Computed values

formula & space group & case & method & remark & result & experimental value \\
\hline
Rh3Zn2Ge & Cmmm & - & r2SCAN & - & G 84.7 GPa; Young's modulus of elasticity 223 GPa; lateral contraction ratio ν 0.32; theoretical density 10.6 g cm⁻³; bulk modulus of elasticity 204 GPa; universal anisotropic index 0.06 & - \\
HfNb2S3 & P-62m & - & r2SCAN & - & compression modulus 177 GPa & - \\
SrDy2S4 & Pnma & - & r2SCAN & - & phonon free energy Fph(50 K) 32 meV/atom; phonon free energy Fph(100 K) 28 meV/atom; phonon free energy Fph(200 K) 9 meV/atom; phonon free energy Fph(298 K) -20 meV/atom; phonon free energy Fph(600 K) -154 meV/atom; phonon free energy Fph(1000 K) -390 meV/atom & - \\
NaLiPdSe2 & Cmc21 & - & r2SCAN & - & formation energy from the elements -0.95 eV per atom & - \\
211 MAX phase Ti2AlC & - & neutral C monovacancy (VC), C-rich & r2SCAN & - & formation energy before geometry optimization 3.44 eV; total magnetic moment change ΔM 0.0 μ_B & - \\
chalcopyrite silver gallium selenide & - & Tm substituting for Ag, defect formation energy minimized over growth conditions & r2SCAN with HSE06 band edges & further charges may be stable & ΔEf(q = +2) with the Fermi energy at the VBM 0.09 eV; ΔEf(q = +1) with the Fermi energy at the VBM 1.43 eV; ΔEf(q = 0) with the Fermi energy at the VBM 2.82 eV & - \\
BaCa2Se3 & P-3m1 & - & HSE06 & - & theoretical Eg 2.67 eV & - \\
Cu2MgO4 & I41/a & - & r2SCAN & - & G 70.9 GPa; Young's modulus of elasticity 183 GPa; lateral contraction ratio ν 0.29; theoretical density 5.33 g cm⁻³; bulk modulus of elasticity 144 GPa; universal anisotropic index 0.45 & - \\
sillimanite (Al2SiO5) & - & - & r2SCAN & - & rate of change of the band gap with pressure 42.0 meV/GPa; theoretical derivative of the band gap with respect to ln V -7.11 eV; bulk modulus of elasticity 169 GPa & bulk modulus 171 GPa (sillimanite, isothermal, K' refined as 4(3)) \\
Yb4As2O & I4/mmm & - & r2SCAN & - & Re εr at 633 nm wavelength 3.6; ε2 at 633 nm 5.3 & - \\
PdAg8Au3 & P2/m & - & r2SCAN & - & elastic stiffness C44 25.8 GPa; elastic stiffness C55 30.6 GPa; elastic stiffness C66 36.0 GPa; elastic stiffness C15 13.1 GPa; elastic stiffness C25 -14.2 GPa; elastic stiffness C35 3.6 GPa & - \\
ThRh2 & P63/mmc & - & r2SCAN & - & average on-site IFC (Th) 136 N/m; average on-site IFC (Rh) 72 N/m & - \\
Y0.667In5.333WO12 & R-3 & statistically disordered mixed crystal & r2SCAN & - & mean Y–O NN distance 2.28 Å; mean In–O NN distance 2.20 Å & - \\
TlPbCdBr5 & P21/c & - & r2SCAN+rVV10 & - & volume 32.1 Å^3/atom & - \\
Al8SbAs7 & F-43m & Sb vacancy & r2SCAN with HSE06 band edges & further charges may be stable & emission FWHM at 300 K for hole capture in charge state 0 0.31 eV & - \\
V3Mo3Si2 & Pmm2 & - & r2SCAN & metallic, and in good metals electrons carry most of the heat & bulk/shear modulus ratio 1.72; longitudinal sound velocity vL 7.49 km/s; transverse elastic wave velocity vt 4.29 km/s; average acoustic velocity 4.76 km/s; Debye temp. 593 K; minimum lattice thermal conductivity 1.6 W m-1 K-1 & - \\